| compound | space group | theory | result |
|---|---|---|---|
| CsIOF4 | Pnma | r²SCAN | Cs a-axis RMS displacement at 298 K 0.193 angstrom; u_rms(Cs) along b at 298 K 0.178 angstrom; rms thermal displacement of Cs atoms parallel to c at 298 K 0.173 angstrom; I a-axis RMS displacement at 298 K 0.161 angstrom; rms thermal displacement of I atoms parallel to c at 298 K 0.164 angstrom |
| KBa3NbO6 | R-3c | r²SCAN | rms thermal displacement of O atoms parallel to c at 298 K 0.091 angstrom; rms displacement of O perpendicular to c at 298 K 0.097 angstrom |
| ordered Hf0.5Ti0.5O2 | P2/c | r²SCAN | O a-axis RMS displacement at 298 K 0.071 angstrom; u_rms(O) along b at 298 K 0.072 angstrom; rms thermal displacement of O atoms parallel to c at 298 K 0.073 angstrom |
| CuGaF6 | R-3 | r²SCAN | rms thermal displacement of Cu atoms parallel to c at 298 K 0.064 angstrom; rms displacement of Cu perpendicular to c at 298 K 0.067 angstrom; rms thermal displacement of Ga atoms parallel to c at 298 K 0.066 angstrom; rms displacement of Ga perpendicular to c at 298 K 0.069 angstrom; rms thermal displacement of F atoms parallel to c at 298 K 0.097 angstrom; rms displacement of F perpendicular to c at 298 K 0.092 angstrom |
| Zn2AlAsO6 | C2/c | r²SCAN | As a-axis RMS displacement at 298 K 0.062 angstrom; u_rms(As) along b at 298 K 0.057 angstrom; rms thermal displacement of As atoms parallel to c at 298 K 0.053 angstrom; O a-axis RMS displacement at 298 K 0.079 angstrom; u_rms(O) along b at 298 K 0.072 angstrom; rms thermal displacement of O atoms parallel to c at 298 K 0.069 angstrom |
| CaCoFeF6 | P42nm | r²SCAN+U | rms thermal displacement of F atoms parallel to c at 298 K 0.103 angstrom; rms displacement of F perpendicular to c at 298 K 0.137 angstrom |
| Cu2MgF6 | Pnnm | r²SCAN | Cu a-axis RMS displacement at 298 K 0.101 angstrom; u_rms(Cu) along b at 298 K 0.093 angstrom; rms thermal displacement of Cu atoms parallel to c at 298 K 0.078 angstrom; Mg a-axis RMS displacement at 298 K 0.106 angstrom; u_rms(Mg) along b at 298 K 0.088 angstrom; rms thermal displacement of Mg atoms parallel to c at 298 K 0.083 angstrom |
| Gd3NiAlS7 | P63 | r²SCAN | rms thermal displacement of S atoms parallel to c at 298 K 0.088 angstrom; rms displacement of S perpendicular to c at 298 K 0.090 angstrom |
| CaAl9ZrO15(BO3) | P63/m | r²SCAN | rms thermal displacement of Ca atoms parallel to c at 298 K 0.168 angstrom; rms displacement of Ca perpendicular to c at 298 K 0.067 angstrom; rms thermal displacement of Al atoms parallel to c at 298 K 0.053 angstrom; rms displacement of Al perpendicular to c at 298 K 0.058 angstrom; rms thermal displacement of Zr atoms parallel to c at 298 K 0.050 angstrom; rms displacement of Zr perpendicular to c at 298 K 0.049 angstrom |
| C8H10Mn3N8O10 | P21/c | r²SCAN+rVV10 | Mn a-axis RMS displacement at 298 K 0.116 angstrom; u_rms(Mn) along b at 298 K 0.108 angstrom; rms thermal displacement of Mn atoms parallel to c at 298 K 0.132 angstrom; C a-axis RMS displacement at 298 K 0.107 angstrom; u_rms(C) along b at 298 K 0.094 angstrom; rms thermal displacement of C atoms parallel to c at 298 K 0.122 angstrom |
| Ba6N2Te3 | R-3c | r²SCAN+rVV10 | rms thermal displacement of Ba atoms parallel to c at 298 K 0.122 angstrom; rms displacement of Ba perpendicular to c at 298 K 0.117 angstrom; rms thermal displacement of N atoms parallel to c at 298 K 0.104 angstrom; rms displacement of N perpendicular to c at 298 K 0.119 angstrom; rms thermal displacement of Te atoms parallel to c at 298 K 0.129 angstrom; rms displacement of Te perpendicular to c at 298 K 0.109 angstrom |
| Ba2Co(BO3)2 | C2/m | r²SCAN+U | Ba a-axis RMS displacement at 298 K 0.078 angstrom; u_rms(Ba) along b at 298 K 0.081 angstrom; rms thermal displacement of Ba atoms parallel to c at 298 K 0.105 angstrom; Co a-axis RMS displacement at 298 K 0.091 angstrom; u_rms(Co) along b at 298 K 0.073 angstrom; rms thermal displacement of Co atoms parallel to c at 298 K 0.087 angstrom |
| YCuS2 | P3m1 | r²SCAN | rms thermal displacement of Y atoms parallel to c at 298 K 0.094 angstrom; rms displacement of Y perpendicular to c at 298 K 0.079 angstrom; rms thermal displacement of Cu atoms parallel to c at 298 K 0.096 angstrom; rms displacement of Cu perpendicular to c at 298 K 0.130 angstrom; rms thermal displacement of S atoms parallel to c at 298 K 0.082 angstrom; rms displacement of S perpendicular to c at 298 K 0.086 angstrom |
| Y3MnAu5 | R-3 | r²SCAN | rms thermal displacement of Y atoms parallel to c at 298 K 0.102 angstrom; rms displacement of Y perpendicular to c at 298 K 0.101 angstrom; rms thermal displacement of Mn atoms parallel to c at 298 K 0.097 angstrom; rms displacement of Mn perpendicular to c at 298 K 0.105 angstrom; rms thermal displacement of Au atoms parallel to c at 298 K 0.108 angstrom; rms displacement of Au perpendicular to c at 298 K 0.113 angstrom |
| PdSeO4 (palladium selenate) | C2/c | r²SCAN | O a-axis RMS displacement at 298 K 0.119 angstrom; u_rms(O) along b at 298 K 0.166 angstrom; rms thermal displacement of O atoms parallel to c at 298 K 0.116 angstrom |
| ZnScGaO4 | R3m | r²SCAN | rms thermal displacement of Zn atoms parallel to c at 298 K 0.076 angstrom; rms displacement of Zn perpendicular to c at 298 K 0.080 angstrom; rms thermal displacement of Sc atoms parallel to c at 298 K 0.093 angstrom; rms displacement of Sc perpendicular to c at 298 K 0.062 angstrom; rms thermal displacement of Ga atoms parallel to c at 298 K 0.065 angstrom; rms displacement of Ga perpendicular to c at 298 K 0.061 angstrom |
| CsErCdTe3 | Cmcm | r²SCAN+rVV10 | Cs a-axis RMS displacement at 298 K 0.150 angstrom; u_rms(Cs) along b at 298 K 0.144 angstrom; rms thermal displacement of Cs atoms parallel to c at 298 K 0.182 angstrom; Er a-axis RMS displacement at 298 K 0.103 angstrom; u_rms(Er) along b at 298 K 0.133 angstrom; rms thermal displacement of Er atoms parallel to c at 298 K 0.106 angstrom |
| Na5Ho4Si4O16F | I-4 | r²SCAN | rms thermal displacement of O atoms parallel to c at 298 K 0.089 angstrom; rms displacement of O perpendicular to c at 298 K 0.087 angstrom; rms thermal displacement of F atoms parallel to c at 298 K 0.113 angstrom; rms displacement of F perpendicular to c at 298 K 0.092 angstrom |
| BaSm2ZnO5 | Pnma | r²SCAN | Zn a-axis RMS displacement at 298 K 0.079 angstrom; u_rms(Zn) along b at 298 K 0.079 angstrom; rms thermal displacement of Zn atoms parallel to c at 298 K 0.067 angstrom; O a-axis RMS displacement at 298 K 0.088 angstrom; u_rms(O) along b at 298 K 0.094 angstrom; rms thermal displacement of O atoms parallel to c at 298 K 0.092 angstrom |
| ScSb3Te6 | R-3m | r²SCAN+rVV10 | rms thermal displacement of Sc atoms parallel to c at 298 K 0.117 angstrom; rms displacement of Sc perpendicular to c at 298 K 0.106 angstrom; rms thermal displacement of Sb atoms parallel to c at 298 K 0.140 angstrom; rms displacement of Sb perpendicular to c at 298 K 0.115 angstrom; rms thermal displacement of Te atoms parallel to c at 298 K 0.113 angstrom; rms displacement of Te perpendicular to c at 298 K 0.109 angstrom |
| RbAgSe4 | P212121 | r²SCAN+rVV10 | Se a-axis RMS displacement at 298 K 0.138 angstrom; u_rms(Se) along b at 298 K 0.145 angstrom; rms thermal displacement of Se atoms parallel to c at 298 K 0.154 angstrom |
| NaZr2(AsO4)3 (sodium zirconium arsenate) | R-3c | r²SCAN | rms thermal displacement of Na atoms parallel to c at 298 K 0.100 angstrom; rms displacement of Na perpendicular to c at 298 K 0.180 angstrom; rms thermal displacement of Zr atoms parallel to c at 298 K 0.070 angstrom; rms displacement of Zr perpendicular to c at 298 K 0.074 angstrom; rms thermal displacement of As atoms parallel to c at 298 K 0.088 angstrom; rms displacement of As perpendicular to c at 298 K 0.073 angstrom |
| GdYScSbO7 | Imma | r²SCAN | O a-axis RMS displacement at 298 K 0.080 angstrom; u_rms(O) along b at 298 K 0.076 angstrom; rms thermal displacement of O atoms parallel to c at 298 K 0.076 angstrom |
| Zn2Mn2Nb2O9 | P-3c1 | r²SCAN+U | rms thermal displacement of Zn atoms parallel to c at 298 K 0.139 angstrom; rms displacement of Zn perpendicular to c at 298 K 0.082 angstrom; rms thermal displacement of Mn atoms parallel to c at 298 K 0.092 angstrom; rms displacement of Mn perpendicular to c at 298 K 0.080 angstrom; rms thermal displacement of Nb atoms parallel to c at 298 K 0.064 angstrom; rms displacement of Nb perpendicular to c at 298 K 0.069 angstrom |
| monoclinic lanthanum disulfide | - | r²SCAN | La a-axis RMS displacement at 298 K 0.086 angstrom; u_rms(La) along b at 298 K 0.083 angstrom; rms thermal displacement of La atoms parallel to c at 298 K 0.081 angstrom; S a-axis RMS displacement at 298 K 0.088 angstrom; u_rms(S) along b at 298 K 0.097 angstrom; rms thermal displacement of S atoms parallel to c at 298 K 0.092 angstrom |
| MgGa2TeO6 | C2/c | r²SCAN | Te a-axis RMS displacement at 298 K 0.072 angstrom; u_rms(Te) along b at 298 K 0.064 angstrom; rms thermal displacement of Te atoms parallel to c at 298 K 0.069 angstrom; O a-axis RMS displacement at 298 K 0.090 angstrom; u_rms(O) along b at 298 K 0.087 angstrom; rms thermal displacement of O atoms parallel to c at 298 K 0.082 angstrom |
| CrPSeS3 | C2/m | r²SCAN+rVV10 | Cr a-axis RMS displacement at 298 K 0.082 angstrom; u_rms(Cr) along b at 298 K 0.087 angstrom; rms thermal displacement of Cr atoms parallel to c at 298 K 0.113 angstrom; P a-axis RMS displacement at 298 K 0.081 angstrom; u_rms(P) along b at 298 K 0.095 angstrom; rms thermal displacement of P atoms parallel to c at 298 K 0.110 angstrom |
| CuIn3P2S2 | P-4m2 | r²SCAN | rms thermal displacement of S atoms parallel to c at 298 K 0.097 angstrom; rms displacement of S perpendicular to c at 298 K 0.096 angstrom |
| ZnInAlTe2Se2 | P1 | r²SCAN+rVV10 | Zn a-axis RMS displacement at 298 K 0.123 angstrom; u_rms(Zn) along b at 298 K 0.122 angstrom; rms thermal displacement of Zn atoms parallel to c at 298 K 0.123 angstrom; In a-axis RMS displacement at 298 K 0.121 angstrom; u_rms(In) along b at 298 K 0.119 angstrom; rms thermal displacement of In atoms parallel to c at 298 K 0.111 angstrom |
| ordered Sr0.5Ca0.5SnO3 | Pmn21 | r²SCAN | Sn a-axis RMS displacement at 298 K 0.053 angstrom; u_rms(Sn) along b at 298 K 0.053 angstrom; rms thermal displacement of Sn atoms parallel to c at 298 K 0.054 angstrom; O a-axis RMS displacement at 298 K 0.085 angstrom; u_rms(O) along b at 298 K 0.084 angstrom; rms thermal displacement of O atoms parallel to c at 298 K 0.082 angstrom |
| ZnNiTiO4 | Imma | r²SCAN+U | Ti a-axis RMS displacement at 298 K 0.092 angstrom; u_rms(Ti) along b at 298 K 0.073 angstrom; rms thermal displacement of Ti atoms parallel to c at 298 K 0.066 angstrom; O a-axis RMS displacement at 298 K 0.073 angstrom; u_rms(O) along b at 298 K 0.070 angstrom; rms thermal displacement of O atoms parallel to c at 298 K 0.071 angstrom |